ZnMnTiP3O12 (Cc) by r2SCAN+U -> Zn root mean square displacement (1D RMSD) at 298 K 0.131 angstrom, Mn root mean square displacement (1D RMSD) at 298 K 0.075 angstrom, Ti root mean square displacement (1D RMSD) at 298 K 0.072 angstrom, P root mean square displacement (1D RMSD) at 298 K 0.074 angstrom, O root mean square displacement (1D RMSD) at 298 K 0.105 angstrom
Pt3Ge2 (Pnma) by r2SCAN -> Pt root mean square displacement (1D RMSD) at 298 K 0.084 angstrom, Ge root mean square displacement (1D RMSD) at 298 K 0.082 angstrom
sodium ferrite (Pna21) by r2SCAN+U -> Na root mean square displacement (1D RMSD) at 298 K 0.118 angstrom, Fe root mean square displacement (1D RMSD) at 298 K 0.084 angstrom, O root mean square displacement (1D RMSD) at 298 K 0.103 angstrom
SrH4P2O6 (P-1) by r2SCAN+rVV10 -> Sr root mean square displacement (1D RMSD) at 298 K 0.104 angstrom, H root mean square displacement (1D RMSD) at 298 K 0.177 angstrom, P root mean square displacement (1D RMSD) at 298 K 0.105 angstrom, O root mean square displacement (1D RMSD) at 298 K 0.133 angstrom